Task: estimate the PET-MAD-S 1.6 (machine-learned potential) result for tetragonal RuNbZr (I4mm).
Answer: volume of the conventional unit cell (Z = 2) 107.2 Å³

Task: estimate the PET-OMat-S (machine-learned potential) result for orthorhombic MnSiO$_{4}$ (Cmmm) (remark: not the ground state).
Answer: volume of the conventional unit cell 106.0 Å³ and number of formula units Z 2

Task: estimate the PBEsol result for tetragonal Ti$_{2}$CN (P4/mmm).
Answer: volume of the conventional unit cell 38.28 Å³, number of formula units Z 1 and volume per atom 9.570 Å³

Q: What does r2SCAN give for orthorhombic CuV (Cmmm)?
A: The volume of the conventional unit cell is 148.2 Å³ and the number of atoms in the cell is 12.

Q: What does HSE06 give for tetragonal V$_{2}$ZrN (P4/nmm)?
A: The volume of the conventional unit cell is 102.6 Å³, the number of atoms in the cell is 8 and the volume per atom is 12.82 Å³.

Q: What does vdW-DF-cx give for CeIr2 (Fd-3m)?
A: The volume of the conventional unit cell is 429.4 Å³, the number of atoms in the cell is 24 and the volume per atom is 17.89 Å³.

Task: estimate the PET-OMat-S (machine-learned potential) result for ZrIr2Fe (P4/mmm).
Answer: volume of the conventional unit cell 59.89 Å³ and number of atoms in the cell 4

Q: What does PBEsol give for cubic Rh$_{12}$V$_{3}$Ti (Im$\bar{3}$m)?
A: The volume of the conventional unit cell (Z = 2) is 430.8 Å³.

Task: estimate the PBEsol result for TlGaCl2F4 (C2/m).
Answer: volume of the conventional unit cell (Z = 2) 267.1 Å³

Task: estimate the PBE+D3(BJ) result for orthorhombic SnMg$_{2}$S$_{3}$ (Immm).
Answer: volume of the conventional unit cell (Z = 2) 241.4 Å³

Task: estimate the r2SCAN result for rhombohedral BaCa$_{2}$As$_{2}$O$_{8}$ (R$\bar{3}$).
Answer: volume of the conventional unit cell (hexagonal axes) 527.3 Å³ and number of formula units Z 3

Task: estimate the PBEsol result for tetragonal InPd$_{6}$V (P4/mmm).
Answer: volume of the conventional unit cell 118.4 Å³ and number of atoms in the cell 8

Q: What does PBE+U give for tetragonal RhGdC$_{2}$ (P4$_{1}$)?
A: The volume of the conventional unit cell (Z = 4) is 226.6 Å³.

Task: estimate the PET-OMat-S (machine-learned potential) result for monoclinic Ba$_{4}$SiGeTe$_{8}$ (Pm).
Answer: volume of the conventional unit cell 550.1 Å³, number of formula units Z 1 and volume per atom 39.29 Å³

Task: estimate the EAM (force field) result for tetragonal CoTa$_{2}$ (I4/mcm).
Answer: volume of the conventional unit cell (12 atoms) 188.8 Å³

Q: What does HSE06 give for orthorhombic NbTaZr$_{2}$Ge$_{2}$ (Immm)?
A: The volume of the conventional unit cell is 222.1 Å³ and the number of atoms in the cell is 12.

Q: What does LDA give for monoclinic Sn$_{2}$OF$_{2}$ (C2/m)?
A: The volume of the conventional unit cell (Z = 4) is 343.5 Å³.

Task: estimate the SevenNet-l3i5 (machine-learned potential) result for Hf3W3Ti2C4 (P3m1).
Answer: volume of the conventional unit cell 171.3 Å³ and number of atoms in the cell 12

Task: estimate the PBEsol result for tetragonal platinous sulfide (P4$_{2}$/mmc).
Answer: volume of the conventional unit cell 73.07 Å³ and number of atoms in the cell 4

Q: What does PBEsol give for trigonal Pd$_{2}$ZrP$_{2}$ (P$\bar{3}$m1)?
A: The volume of the conventional unit cell is 80.66 Å³, the number of formula units Z is 1 and the volume per atom is 16.13 Å³.

Q: What does r2SCAN+U give for Cs3Mo2O8 (C2/m)?
A: The volume of the conventional unit cell is 1694 Å³ and the number of formula units Z is 6.

Q: What does r2SCAN give for tetragonal Rh$_{2}$CsS$_{2}$ (I4/mmm)?
A: The volume of the conventional unit cell (Z = 2) is 222.3 Å³.

Task: estimate the PBEsol result for monoclinic Ru$_{3}$Co$_{3}$TiTa (Pm).
Answer: volume of the conventional unit cell (8 atoms) 102.2 Å³

Q: What does BEEF-vdW give for hexagonal Pd$_{2}$Ge?
A: The volume of the conventional unit cell is 141.7 Å³ and the number of formula units Z is 3.